DFT results

Within DFT-r2SCAN, triclinic CrY6Ge2S14 [P1, no. 1] is found to have a computed energy gap of 0.62 eV. Within DFT-HSE06, Mg3CdBr8 [R-3m] is found to have a computed energy gap of 4.47 eV. rhombohedral PbSrNa2Cl6 [R3, no. 146] (at the lattice parameters of Na2SrPbBr6) was studied in DFT-HSE06, where its computed energy gap equals 5.43 eV. Within PBE0, tetragonal Ru2Ge3 [P-4c2, no. 116] (r2SCAN-optimized structure) is found to have a computed energy gap of 1.41 eV. As measured, it has a band gap of 0.34 eV (high-temperature, thermal gap).